First-principles data

According to DFT (r2SCAN), orthorhombic O10 Sn2 Ti3 (Cmm2) has a 3d-projected electron count per Ti site in the occupied bands of 1.9, a band center ε_3d − E_VBM of occupied Ti states of -3.54 eV, a 5s-projected electron count per Sn site in the occupied bands of 0.6, a band center ε_5s − E_VBM of occupied Sn states of -6.81 eV, a 5p-projected electron count per Sn site in the occupied bands of 0.8 and a band center ε_5p − E_VBM of occupied Sn states of -4.34 eV.
According to r2SCAN+rVV10 with HSE06 band edges, C on As's site in Al4Sb3As (P-43m) has a N_unpaired (q = 0) of 1 and a N_unpaired (q = -1) of 0.00.
According to r2SCAN with HSE06 band edges, Si_Al in orthorhombic Al1 N1 O1 Zn1 (Pmc21) has an ε(0/1+) − Ev of 3.40 eV and an Ec − ε(0/1+) of 0.05 eV.
At the hybrid DFT (HSE06) level, BaSiO3 (P212121) shows a calculated lowest direct bandgap of 6.50 eV.
At the r2SCAN+rVV10 level, CaYAgTe2Se (Cmcm) shows a mean Ag Bader volume of 21.1 Å^3, a mean Ca Bader volume of 15.2 Å^3, a mean Y Bader volume of 15.8 Å^3, a mean Te Bader volume of 40.3 Å^3 and a mean Se Bader volume of 30.7 Å^3.
According to DFT (r2SCAN), trigonal Au6 In2 Sb1 (P-3m1) has an abs. cross section per particle volume (small sphere in water, 400–700 nm) of 12 μm²/μm³ and an abs. cross section per particle volume (small sphere in water, 700–1350 nm) of 2.9 μm²/μm³.
According to DFT-PBEsol, stannite Cu2HgSiTe4 (I-42m) has a lowest zone-center optical phonon frequency (negative if imaginary) of 35.74 cm⁻¹.
At the r2SCAN+U level, tetragonal Co1 Cr1 Mg30 O32 (P4/mmm) shows a mean net atomic charge of Mg from Bader analysis of 1.74 e, a mean net atomic charge of Co from Bader analysis of 0.69 e, a mean net atomic charge of Cr from Bader analysis of 1.82 e and a mean net atomic charge of O from Bader analysis of -1.71 e.
At the r2SCAN+rVV10 level, rhombohedral As1 Br6 K1 Tl2 (R-3) shows a conduction-band effective mass of 1.10 m0.
At the r2SCAN+U level, trigonal Ni1 Np1 O6 Pd1 (P-31c) shows a magnetic moment of 0.33 μB/atom.
According to DFT (r2SCAN), tetragonal Al1 Ni6 Ta1 (P4/mmm) has an elastic modulus c11 of 330 GPa, an elastic modulus c12 of 168 GPa, an elastic modulus c13 of 173 GPa, an elastic modulus c33 of 313 GPa, an elastic modulus c44 of 152 GPa and an elastic modulus c66 of 145 GPa.
According to DFT (r2SCAN), monoclinic Fe1 Ga1 Pt3 (C2/c) has a magnetic moment of 0.78 μB/atom.